Fd-3m ZnFe2O4(100) on a Fm-3m SrS(100) substrate | r2SCAN+rVV10 with HSE06 band edges | band offset VBM(ZnFe2O4) − VBM(SrS) -0.977 eV | band offset CBM(ZnFe2O4) − CBM(SrS) -1.51 eV
R-3m CdCN2(01-12) on a F-43m BP(110) substrate | r2SCAN+rVV10 with HSE06 band edges | band offset VBM(CdCN2) − VBM(BP) -1.19 eV | band offset CBM(CdCN2) − CBM(BP) 0.460 eV
Pnma BaCO3(101) on a Cmc21 Ge2ON2(110) substrate | r2SCAN+rVV10 with HSE06 band edges | band offset VBM(BaCO3) − VBM(Ge2ON2) -0.15 eV | band offset CBM(BaCO3) − CBM(Ge2ON2) 1.66 eV
F-43m InP(100) on an I41/a BaWO4(001) substrate | r2SCAN+rVV10 with HSE06 band edges | band offset VBM(InP) − VBM(BaWO4) 4.14 eV | band offset CBM(InP) − CBM(BaWO4) -0.690 eV
Pm-3m Sr3BiN(110) on a P-3m1 Er2O2Se(01-11) substrate | r2SCAN+rVV10 with HSE06 band edges (remark: 4f levels left out) | band offset VBM(Sr3BiN) − VBM(Er2O2Se) 2.64 eV | band offset CBM(Sr3BiN) − CBM(Er2O2Se) 0.40 eV
I4/mmm Bi2O2Se(112) on a P21/c Ba3P14(011) substrate | r2SCAN+rVV10 with HSE06 band edges | band offset VBM(Bi2O2Se) − VBM(Ba3P14) 0.10 eV
C2/c LuNbO4(110) on a Fm-3m BaS(100) substrate | r2SCAN+rVV10 with HSE06 band edges | band offset VBM(LuNbO4) − VBM(BaS) -1.58 eV | band offset CBM(LuNbO4) − CBM(BaS) 0.562 eV
Pm-3m KMgH3(110) on a Fm-3m KH(110) substrate, lattice match 2 | r2SCAN+rVV10 with HSE06 band edges | band offset VBM(KMgH3) − VBM(KH) -0.714 eV | band offset CBM(KMgH3) − CBM(KH) -1.60 eV
Pnma SrHfO3(101) on a P42/nmc HfO2(001) substrate | r2SCAN+rVV10 with HSE06 band edges | band offset VBM(SrHfO3) − VBM(HfO2) 1.36 eV | band offset CBM(SrHfO3) − CBM(HfO2) 0.797 eV
P42/mnm MgF2(110) on a F-43m CdS(110) substrate | r2SCAN+rVV10 with HSE06 band edges | band offset VBM(MgF2) − VBM(CdS) -4.84 eV | band offset CBM(MgF2) − CBM(CdS) 2.69 eV
P-1 CaGe2O5(010) on a P4/nmm SnO(001) substrate | r2SCAN+rVV10 with HSE06 band edges | band offset VBM(CaGe2O5) − VBM(SnO) -4.52 eV | band offset CBM(CaGe2O5) − CBM(SnO) -0.09 eV
I41/a BaAu2O4(100) on a P63/mmc MoTe2(0001) substrate | r2SCAN+rVV10 with HSE06 band edges | band offset VBM(BaAu2O4) − VBM(MoTe2) -1.61 eV | band offset CBM(BaAu2O4) − CBM(MoTe2) 0.187 eV
C2/m BiSe2(10-1) on I4/mmm Pr2O2Te(101) | r2SCAN+rVV10 with HSE06 band edges (remark: 4f levels left out) | band offset VBM(BiSe2) − VBM(Pr2O2Te) -0.417 eV | band offset CBM(BiSe2) − CBM(Pr2O2Te) -1.72 eV
Fd-3m Si(110) on Pn-3m SiC2N4(110) | r2SCAN+rVV10 with HSE06 band edges | band offset VBM(Si) − VBM(SiC2N4) 2.30 eV | band offset CBM(Si) − CBM(SiC2N4) -2.15 eV
R-3m RbLuSe2(10-14) on a F-43m InP(110) substrate | r2SCAN+rVV10 with HSE06 band edges | band offset VBM(RbLuSe2) − VBM(InP) -0.09 eV | band offset CBM(RbLuSe2) − CBM(InP) 1.18 eV
P-3m1 ZrS2(0001) on a Pnnm OsSb2(110) substrate | r2SCAN+rVV10 with HSE06 band edges | band offset VBM(ZrS2) − VBM(OsSb2) -0.43 eV | band offset CBM(ZrS2) − CBM(OsSb2) 0.36 eV